With r²SCAN, we obtain for Ba2Ca6Rh (space group Fm-3m, No. 225) an average interband dielectric loss factor ε″ over the 800–2500 nm band of 24.
Calculations on CsRb3Gd4S8 (space group R-3m) (on the lattice of CsRb3Gd4Se8) with HSE yield an elastic constant C44 of 12.67 GPa, a maximum spin magnetic moment on a single atom of 7.026 Bohr magnetons, a Hill-averaged Poisson ratio of 0.198, an isotropic aggregate VP of 3.491 km s⁻¹, a transverse elastic wave velocity in the polycrystal of 2.143 km s⁻¹ and a Debye temperature (elastic) of 221.7 K.
Calculations on a Ba0.5Pb0.5TiO3/potassium tantalate heterostructure (substrate: LaScO3(001)) with a dielectric-dependent hybrid + SOC (remark: this method failed a lab check: barrier for electrons) yield a conduction band offset of KTaO3 with respect to Ba0.5Pb0.5TiO3 of 0.306 eV.
With r2SCAN+rVV10, we obtain for the TaVO5(101)/tin dioxide (101) interface, lattice match 2 an interface separation energy of 1.42 J m-2, a shortest film–substrate distance of 1.77 Å and an interface dipole potential of 0.208 eV.
With r²SCAN, we obtain for Ba3Ti2O7 (space group I4/mmm, No. 139) a hole effective mass in the ab plane of 4.0 m_0 and an effective mass of holes in the c direction of 7.0 m_0.
With r²SCAN, we obtain for LiEuO2 (space group Pnma, No. 62) (for T = 300 K) a third-order anharmonic force in classically sampled thermal configurations as a percent of the harmonic force of 19, a percentage contribution of four-phonon processes to the scattering of heat-carrying phonons of 14 and an off-diagonal contribution to lattice thermal conductivity in percent of 12.
With r2SCAN+U shifted to the HSE06 gap, we obtain for Na3Fe2SnO6 (space group C2, No. 5) a calculated optical absorption onset relative to Eg of 0.00 eV, a threshold energy for direct absorption of 10 per micrometer of 1.94 eV and a photovoltaic efficiency limit of a 0.5 μm film from direct optical transitions of 11.8 %.
With r²SCAN, we obtain for Sc12MgAl3 (space group P4/mmm, No. 123) a C11 of 99.8 GPa, a C12 of 43.8 GPa, a C13 of 41.8 GPa, a C33 of 102 GPa, a C44 of 51.2 GPa and a C66 of 53.7 GPa.
With r2SCAN with HSE06 band edges, we obtain for an interstitial H atom in ordered GaSb0.5P0.5 (space group I-42d, No. 122) (in the growth limit that most favours this defect) an E_form at the VBM (q = +1) of 1.31 eV, an E_form at the VBM (q = 0) of 2.42 eV and an E_form at the VBM (q = -1) of 2.77 eV.
Calculations on Na2CeTbSe4 (space group P2/m, No. 10) with r2SCAN+rVV10 yield an effective electron mass at 9° to the a* axis of 0.75 m_0, an electron effective mass along b of 0.80 m_0 and a conduction-band effective mass at 9° from the c axis of 0.89 m_0.
With r²SCAN, we obtain for LaAgOTe (space group P4/nmm, No. 129) an Ag c-axis RMS displacement at 298 K of 0.142 Å, a root-mean-square displacement of silver perpendicular to the c axis at 298 K of 0.139 Å, a La c-axis RMS displacement at 298 K of 0.090 Å, a root-mean-square displacement of lanthanum perpendicular to the c axis at 298 K of 0.078 Å, an O c-axis RMS displacement at 298 K of 0.101 Å and a root-mean-square displacement of oxygen perpendicular to the c axis at 298 K of 0.085 Å.
With r²SCAN, we obtain for Tc2MnBe16 (space group R3m, No. 160) a heat of formation of -0.15 eV atom⁻¹.